First-principles data

* amorphous Hf0.6Si0.4O2/GaAs heterojunction: r2SCAN (remark: a learned potential made the glass; this method failed its lab check) mass density of the insulator 5.675 g cm⁻³, insulator's high-frequency relative permittivity ε∞ 3.046
* Ti3VAl2N2 (P3m1), spin-orbit: if heavy: r2SCAN electrical resistivity of a square nanowire 8 nm wide at 300 K (r2SCAN, with any SOC correction) 34.9 uOhm cm
* ZnTiSb2O6 (P21/c): r²SCAN+rVV10 volumetric mass density 6.36 g cm⁻³, energy relative to competing phases 167 meV atom⁻¹, atomization energy per atom 4.84 eV/atom
* Mn4Co8SnPb3 (Pm-3m): r²SCAN+rVV10 mean atomic volume 14 Å³/atom
* neodymium gallium borate (R32), F substituting for O, Wyck. 9e, frac. coords [0.85, 0, 0.5]: r²SCAN with HSE06 band edges (remark: further charges may be stable; 4f levels left out) (1+/1-) transition level above the valence band 5.12 eV, (1+/1-) transition level below the conduction band 1.52 eV
* beta-lithium stannate: r2SCAN bulk modulus B0 99 GPa
* TaRh4Al5 (P4/mmm), in the TaNi4Al5 lattice: r²SCAN+rVV10 near-Fermi-level density of states (DOS, window half-width ≈ 0.2 eV) 0.265 states/eV per atom
* germanium selenide (R-3m): ωB97X (remark: doubtful) calculated band-gap energy 3.4 eV; vs measured: GeSe (orthorhombic): band gap 1.2 eV (approximate value)
* Li2SiS3 (Imm2): PBEsol wavenumber of the lowest-lying optical phonon at the Brillouin zone centre (negative if imaginary) 83.81 cm-1, relative permittivity εr (electronic contribution, averaged over directions) 4.461, Tr(κL)/3 at 300 K 9.842 W/m·K, isotopically pure lattice thermal conductivity κ_pure at 300 K, averaged over x, y and z 9.960 W/m·K, n_avg (long-wavelength limit, mean over directions) 2.112
* MnNiIr2 (I-4m2): r2SCAN Mn 3d projected DOS at the Fermi level (states/eV per Mn atom) 0.56, Ni 3d projected DOS at the Fermi level (states/eV per Ni atom) 1.02, Ir 5d projected DOS at the Fermi level (states/eV per Ir atom) 1.23
* AuPS4 (P-1), Ho substituting for Au, Wyck. 1h, x/a = 0.5, y/b = 0.5, z/c = 0.5, allowed chemical potentials that minimize the defect's E_f: r²SCAN+rVV10 with HSE06 band edges ΔEf(q = +1) with the Fermi energy at the VBM 1.25 eV, ΔEf(q = 0) with the Fermi energy at the VBM 1.46 eV, ΔEf(q = -2) with the Fermi energy at the VBM 4.87 eV
* Zr3S2Se4 (R3), uniaxially strained by +1% along [0001]: DD-RSH-CAM calculated band-gap energy 1.3 eV
* bismuth zirconate (Fd-3m): HSEsol formation energy from the elements -2.5 eV/atom
* RbMnPaSe4 (P21/m): r²SCAN+rVV10 magnitude of the Mn spin magnetic moment with spin-orbit coupling 3.97 μB, magnitude of the Pa spin magnetic moment with spin-orbit coupling 0.16 μB
* YPd2Ge2 (I4/mmm): r2SCAN DOS at EF 0.47 per eV per atom
* Mg7Zn56SnO64 (Cm): r2SCAN formation energy from the elements -1.8 eV/atom